Crystal & Space group & Functional & Result \\
\hline
La3AgIn2 & P4/mmm, No. 123 & r2SCAN & avg. Bader vol. (La) 26.0 Å³; avg. Bader vol. (Ag) 30.2 Å³; avg. Bader vol. (In) 35.4 Å³ \\
Rb4PtSi2O7 & P-1, No. 2 & r2SCAN shifted to the HSE06 gap & static refractive index n(0) 1.65; ion-clamped dielectric constant 2.72; n(589 nm) 1.67; birefringence Δn at long wavelengths 0.095; Δn at 589 nm 0.104; V_d 44 \\